DFT results

At the r2SCAN level, monoclinic ScRhCu2 in P2/m shows a unit cell volume of 1125 Å³ and a number of atoms in the cell of 80.

At the LAK level, orthorhombic Ni4Zn3Ge in Fmmm shows a volume of the unit cell of 394.1 Å³ and a number of atoms in the cell of 32.

According to HSE06, tetragonal Fe4Al3 in I4/mmm has a cell volume V of 186.8 Å³ and a number of atoms in the cell of 14.

According to r2SCAN, cubic Sr2AlRuO6 in Fm-3m has a cell volume (40 atoms) of 456.8 Å³.